Simulation summary

* Zn$_{4}$TeSe$_{3}$ (R3m), Te self-interstitial, in the growth that favours it most: r2SCAN+rVV10 with HSE06 band edges (remark: further charges may be stable) midgap formation energy 3.05 eV
* Sn$_{5}$W$_{8}$O$_{22}$ (tin tungsten oxide) (P6$_{3}$/m), missing O atom, site 2a at 0 0 0.25, in the growth that favours it most: r2SCAN with HSE06 band edges midgap formation energy 0.97 eV
* YBiSe$_{3}$ (yttrium bismuth selenide) (P2$_{1}$/m), N substitutional on Se, site 2e at 0.98 0.25 0.66, in the growth that favours it most: r2SCAN+rVV10 with HSE06 band edges (remark: further charges may be stable) midgap formation energy 2.11 eV
* GaAl3N4 (Pm), interstitial N, in the growth that favours it most: r2SCAN with HSE06 band edges midgap formation energy 5.73 eV
* ZnTa2O6 (P42/mnm), O vacancy, site 4f at 0.31 0.31 0, in the growth that favours it most: r2SCAN with HSE06 band edges (remark: further charges may be stable) midgap formation energy 0.08 eV
* CaBi$_{2}$O$_{4}$ (calcium bismuth oxide) (C2/c), Sn substitutional on Bi, site 8f at 0.08 0.26 0.99, in the growth that favours it most: r2SCAN with HSE06 band edges midgap formation energy 1.73 eV
* 4H-Ge (P6$_{3}$/mmc), substitutional Si, site 4e at 0 0 0.09, in the growth that favours it most: r2SCAN with HSE06 band edges midgap formation energy 0.04 eV
* Zn2Te3O8 (C2/c), Sb on Te's site, site 8f at 0.14 0.2 0.05, in the growth that favours it most: r2SCAN with HSE06 band edges midgap formation energy 0.66 eV
* normal spinel Mg2TiO4 (Fd-3m), Pr on Mg's site, in the growth that favours it most: r2SCAN with HSE06 band edges (remark: further charges may be stable) midgap formation energy 1.82 eV
* C$_{8}$H$_{13}$CdCl$_{2}$N$_{5}$O$_{4}$ (P$\bar{1}$), missing Cl atom, site 2i at 0.49 0.65 0.1, in equilibrium with the phases into which the crystal would decompose: r2SCAN+rVV10 with HSE06 band edges midgap formation energy 1.10 eV
* Ca$_{2}$CuZn$_{2}$P$_{3}$ (calcium copper zinc phosphide) (P6$_{3}$/mmc), Eu substitutional on Ca, in the growth that favours it most: r2SCAN with HSE06 band edges midgap formation energy 0.02 eV
* alumotantite (AlTaO$_{4}$), Ti substitutional on Ta, in the growth that favours it most: r2SCAN with HSE06 band edges (remark: further charges may be stable) midgap formation energy 0.39 eV
* polar orthorhombic HfO$_{2}$ (Pca2$_{1}$), Hf self-interstitial, in the growth that favours it most: r2SCAN with HSE06 band edges (remark: further charges may be stable) midgap formation energy 2.54 eV
* 2H-CuInO$_{2}$, Cl substitutional on O, in the growth that favours it most: r2SCAN with HSE06 band edges (remark: further charges may be stable) midgap formation energy 1.87 eV
* Mg2Te2O7 (Cm), Te vacancy, site 2a at 0.72 0 0.37, in equilibrium with the phases into which the crystal would decompose: r2SCAN with HSE06 band edges midgap formation energy 5.38 eV
* Al$_{6}$Ge$_{5}$ (aluminum germanide) (R$\bar{3}$c), In substitutional on Ge, site 12c at 0 0 0.14, in the growth that favours it most: r2SCAN with HSE06 band edges midgap formation energy 0.91 eV
* HgCd$_{3}$Cl$_{8}$ (mercury cadmium chloride) (R$\bar{3}$m), interstitial H atom, in the growth that favours it most: r2SCAN+rVV10 with HSE06 band edges (remark: further charges may be stable) midgap formation energy 1.09 eV
* HgCd$_{3}$Se$_{4}$ (mercury cadmium selenide) (P$\bar{4}$3m), missing Cd atom, in the growth that favours it most: r2SCAN+rVV10 with HSE06 band edges (remark: further charges may be stable) midgap formation energy 1.77 eV
* antifluorite Na$_{2}$Se (Fm$\bar{3}$m), F substitutional on Se, in the growth that favours it most: r2SCAN+rVV10 with HSE06 band edges midgap formation energy 0.35 eV
* HgBeS2 (Pna21), Hg vacancy, in the growth that favours it most: r2SCAN with HSE06 band edges (remark: further charges may be stable) midgap formation energy 1.11 eV
* AgCd$_{2}$InSe$_{4}$ (silver cadmium indium selenide) (I$\bar{4}$2m), missing Cd atom, in the growth that favours it most: r2SCAN+rVV10 with HSE06 band edges (remark: further charges may be stable) midgap formation energy 1.48 eV
* 2-MnP$_{4}$, As substitutional on P, site 2i at 0.3 0.65 0.42, in the growth that favours it most: r2SCAN with HSE06 band edges midgap formation energy 0.28 eV
* Ag2CdSiSe4 (I-42m), Li on Cd's site, in the growth that favours it most: r2SCAN+rVV10 with HSE06 band edges (remark: further charges may be stable) midgap formation energy 0.00 eV
* Sc$_{2}$CF$_{2}$ (P$\bar{3}$m1), S substitutional on F, in the growth that favours it most: r2SCAN+rVV10 with HSE06 band edges midgap formation energy 2.25 eV
* Ga$_{2}$Si$_{2}$O$_{7}$ (P2$_{1}$/c), P substitutional on Si, in the growth that favours it most: r2SCAN with HSE06 band edges midgap formation energy -0.53 eV
* Sr$_{2}$Bi$_{2}$O$_{7}$ (strontium bismuth oxide) (Imma), Bi self-interstitial, in equilibrium with the phases into which the crystal would decompose: r2SCAN with HSE06 band edges (remark: further charges may be stable) midgap formation energy 1.29 eV
* chalcopyrite LiAlTe$_{2}$, Al on the Te site, in the growth that favours it most: r2SCAN+rVV10 with HSE06 band edges (remark: further charges may be stable) midgap formation energy 3.01 eV
* MgGeN$_{2}$ (Cm), Mg on the Ge site, site 2a at 0.75 0 0.27, in equilibrium with the phases into which the crystal would decompose: r2SCAN with HSE06 band edges (remark: further charges may be stable) midgap formation energy 1.92 eV
* AgGaSiS$_{4}$ (I$\bar{4}$), P substitutional on Si, in the growth that favours it most: r2SCAN with HSE06 band edges (remark: further charges may be stable) midgap formation energy 0.91 eV
* MgSe$_{2}$O$_{5}$ (Pbcn), interstitial Li atom, in the growth that favours it most: r2SCAN with HSE06 band edges (remark: further charges may be stable) midgap formation energy 1.53 eV
* SrIn$_{2}$S$_{4}$ (strontium indium sulfide) (Fddd), missing S atom, site 32h at 0.0 0.09 0.5, in the growth that favours it most: r2SCAN+rVV10 with HSE06 band edges (remark: further charges may be stable) midgap formation energy 1.34 eV
* Sm2CoScO6 (P21/c), N on O's site, site 4e at 0.14 0.21 0.45, in the growth that favours it most: r2SCAN with HSE06 band edges midgap formation energy 3.53 eV